Computed values

* MnRh2Zn in Fm-3m: r2SCAN energy above hull (E_hull) 0.0 meV per atom, E_coh 4.36 eV per atom, density of states at the Fermi level 0.60 per eV per atom, Sommerfeld parameter γ from the bare DOS at E_F 5.64 mJ/(mol K²), D_calc 10.01 g/cm^3
* Mg4Ir2GeSi in P-6m2: r2SCAN energy above hull (E_hull) 5 meV per atom, E_coh 4.28 eV per atom, density of states at the Fermi level 0.22 per eV per atom, Sommerfeld parameter γ from the bare DOS at E_F 4.08 mJ/(mol K²), D_calc 7.14 g/cm^3, E_form (SOC) -0.568 eV per atom
* hexagonal ZrNbCrC in P6̄m2: PBEsol+DMFT Sommerfeld coefficient 18.592 mJ/(mol K²)
* amorphous zirconium niobium aluminum oxide (Nb/(Zr+Nb+Al) = 0.25, Al/(Zr+Nb+Al) = 0.2): r²SCAN+rVV10 (remark: a learned potential made the glass) phonon contribution to the entropy at 300 K 2.12 k_B per atom, zero point energy E_ZP 73.5 meV per atom
* hexagonal La₃RhPt₂In₃ in P6̄2m: r2SCAN energy above hull (E_hull) 0.0 meV per atom, E_coh 5.00 eV per atom, density of states at the Fermi level 0.72 per eV per atom, Sommerfeld parameter γ from the bare DOS at E_F 15.21 mJ/(mol K²), D_calc 9.71 g/cm^3, E_form (SOC) -1.010 eV per atom
* monoclinic La₃ZnAl₃ in C2/m: r2SCAN energy above hull (E_hull) 41 meV per atom, E_coh 3.87 eV per atom, density of states at the Fermi level 0.60 per eV per atom, Sommerfeld parameter γ from the bare DOS at E_F 9.94 mJ/(mol K²), D_calc 4.99 g/cm^3
* rhombohedral PdZnO₂ in R3̄m, +5.4% shear deformation between [11̄00] and [0001]: PBEsol+DMFT Sommerfeld coefficient 6.808 mJ/(mol K²)
* orthorhombic Er₂Ni₂Pb in Cmmm: r2SCAN (remark: 4f levels left out) energy above hull (E_hull) 0.0 meV per atom, density of states at the Fermi level 0.57 per eV per atom, Sommerfeld parameter γ from the bare DOS at E_F 6.75 mJ/(mol K²), D_calc 10.92 g/cm^3, E_form (SOC) -0.567 eV per atom